Compound & Space group & System & Functional & Remark & Result \\
\hline
La8CN3 & C2/m & - & r²SCAN+rVV10 & - & slope of ln(magnetic moment) vs. ln(volume) 0.36; bulk modulus 43.1 GPa \\
pyrite-type platinum diphosphide & - & point defect C_{P}, at the chemical potential limit most favorable to the defect & r²SCAN with HSE06 band edges & further charges may be stable & ΔEf(q = +1) with the Fermi energy at the VBM 3.10 eV; ΔEf(q = -1) with the Fermi energy at the VBM 3.25 eV \\
Al₃Ge₃Sc & R3̄ & - & r2SCAN & - & density of electronic states at εF 0.16 per eV per atom \\
Ag₂Br₆CdNa₂ & C2/m & - & r²SCAN+rVV10 & - & effective mass of electrons 0.33 m₀ \\